SrAgSn in Pnma, (100) surface
functional: GGA-PBE
work function Φ: 2.4 eV

La₃Tl₅ in Cmcm, (1 1 1) facet, differently terminated
functional: r²SCAN
work function Φ: 3.6 eV

LiAg₂Ge in Fm3̄m, (1 1 0) facet, 11.4 Å thick film
functional: rSCAN
work function Φ: 4.4 eV

Fe2As in P4/nmm, (100) surface, 7.1 Å film
functional: GGA-PBEsol
work function Φ: 4.6 eV

CaRhSi in Pnma, (1 0 1) facet
functional: r²SCAN
work function Φ: 2.4 eV

HfMoN₂ in P6̄m2, (112̄0) facet, 9.0 Å thick film
functional: GGA-PBE
work function Φ: 2.8 eV

Sc₂OsCu in Fm3̄m, (1 1 1) facet
functional: r²SCAN
work function Φ: 3.4 eV

Sr₂Pd₂Tl in Immm, (0 0 1) facet
functional: r²SCAN
work function Φ: 2.1 eV

ThNTe in I4/mmm, (0 0 1) facet
functional: r²SCAN+rVV10
work function Φ: 6.4 eV

LaCuSb2 in P4/nmm, (100) surface, 6.6 Å film
functional: GGA-PBE
work function Φ: 4.0 eV

GaSb in P4/mmm, (110) surface, 8.7 Å film
functional: GGA-PBE
work function Φ: 4.4 eV
measured: GaSb (F-43m): work function 4.55 eV (single crystal, (110) face, p-type)

LuMoRu₂ in Fm3̄m, (1 1 0) facet
functional: r²SCAN+rVV10
work function Φ: 4.1 eV

HfTiSi2 in Pmc21, (010) surface, 15.3 Å film
functional: GGA-PBE
work function Φ: 3.6 eV

LaYCoRu₃ in P3̄m1, (0001) facet, nonmagnetic calculation
functional: GGA-PBE
work function Φ: 2.3 eV

YMgSi in I4/mmm, (0 0 1) facet
functional: r²SCAN
work function Φ: 2.9 eV

VReSi4 in C2/m, (100) surface, 7.7 Å film
functional: r²SCAN
work function Φ: 4.5 eV

TaW2CN2 in Amm2, (010) surface, 4.4 Å film
functional: GGA-PBE
work function Φ: 4.5 eV

α-diplatinum silicide, (1 0 1) facet
functional: r²SCAN
work function Φ: 5.0 eV
measured: Pt2Si (I4/mmm): work function 5.6 eV (approximate mid-value of reported values)

L12 Mg₃Sn, (1 1 1) facet, 5.1 Å thick film
functional: revPBE+D3(BJ)
work function Φ: 3.9 eV

Ca3Al2Si6 in P-3m1, (01-13) surface
functional: r²SCAN
work function Φ: 3.8 eV

Fe₃Ni₂, thin film exposing the (001) face, ~13 Å thick ({100} of the parent tetragonal lattice)
functional: r²SCAN+rVV10
work function Φ: 4.4 eV

Ru₂CoCuAl₂ in Cmmm, (1 0 0) facet, 8.2 Å thick film
functional: GGA-PBE
work function Φ: 4.6 eV

ScRu₂Sb in Fm3̄m, (1 1 1) facet
functional: r²SCAN+rVV10
work function Φ: 3.1 eV

La₇Ni₉ in Pm3̄m, (1 1 0) facet, nonmagnetic calculation
functional: r²SCAN
work function Φ: 2.8 eV

low-temperature LaIr₂Si₂, (1 0 0) facet, 6.2 Å thick film
functional: GGA-PBEsol
work function Φ: 4.2 eV

TiNbCN in R3m, (11-20) surface, 6.2 Å film
functional: GGA-PBE
work function Φ: 3.8 eV

NiNb2S5 in Cmcm, sheet, 1 layer
functional: GGA-PBE
work function Φ: 5.5 eV

MoS2, Fe substituting for Mo in a sheet, 1 in 12
functional: GGA-PBEsol
work function Φ: 5.0 eV

niobium, (3 2 1) facet
functional: GGA-PBE
work function Φ: 4.0 eV
measured: Nb (bcc, Im-3m): work function 4.3 eV (polycrystal, mean of published values)

BaPd in Fm3̄m, (3 3 1) facet
functional: r²SCAN+rVV10
work function Φ: 2.1 eV

delta-Ni₂Al₃ in P3̄m1, (101̄0) facet, 10.5 Å thick film
functional: vdW-DF-C09
work function Φ: 4.4 eV

Ru₂TiSi in Fm3̄m, (1 0 0) facet
functional: r²SCAN
work function Φ: 3.5 eV